Computed values

Compound, Space group, Case, Functional, Remark, Computed energy band gap [eV], observed
C10H12N4O5S, "P1, no. 1", -, DFT-HSE06, -, 4.18, -
Na4Sc3CrO8, "R-3m, no. 166", -, DFT-HSE06, -, 4.83, -
Y2In, "P6_3/mmc, no. 194", +2.4% [1-100] uniaxial strain, DFT-HSE06, -, 0.00, -
Hg2Mn2SF6, "Fd-3m, no. 227", -, DFT-HSE06, -, 1.23, -
CuCrVS4, "Imma, no. 74", -, DFT-HSE06, -, 0.00, -
La2Cu2O5, "Pm, no. 6", -, r2SCAN+U, -, 1.08, -
β-molybdenum digermanide, "I4/mmm, no. 139", +1.5% [001]/[100] shear strain, LDA+SOC, -, 0.00, "unstrained MoGe2 (phase not stated): band gap 0 eV (metallic, no gap)"
Li2MgCdBiSb, "Pmm2, no. 25", +1.8% [001]/[100] shear strain, r2SCANh, -, 1.20, -
Mg3BN3, P4/mmm, -0.75% biaxial strain in the (100) plane, evGW@r2SCAN, -, 1.95, -
PtPdSe3S, "P1, no. 1", -, DFT (LDA), "doubtful: the cells may differ in a second way, such as a distortion that only some of them made, so their differences needn't come from the stated change", 0.00, -
Li2SrC3, "I4/mmm, no. 139", -, DFT-r2SCAN, -, 1.33, -
Ga3Al5P7As, "R3m, no. 160", "under biaxial strain of +1.5% in the (0001) plane, other dimensions fixed", DFT-HSE06, -, 2.22, -